Computed values

GGA-PBEsol run on columbite-type SnO2, (100) in-plane biaxial strain of -4.5% finished: electron band mass = 0.19 m0; vs observed: unstrained SnO2 (P42/mnm): electron mass 0.3 m_e (density-of-states)
r²SCAN run on BaSrLi2Sb2 (space group P-3m1) finished: electron band mass = 0.40 m0
r²SCAN run on half-Heusler MgAgSb finished: electron band mass = 0.23 m0
r²SCAN run on C6H11NO2 (space group Pna21), 2 GPa finished: electron band mass = 1.89 m0
r2SCAN+rVV10 run on Cs2CdBrCl3 (space group Immm) finished: electron band mass = 0.51 m0
HSE06+D3 run on C8H2I4O4 (space group C2/m), at 4.5 GPa finished: electron band mass = 0.97 m0
r2SCAN+rVV10 run on Ca2AsP (space group P-6m2) finished: electron band mass = 0.21 m0
r²SCAN run on In4AlP2As3 (space group Cm) finished: electron band mass = 0.06 m0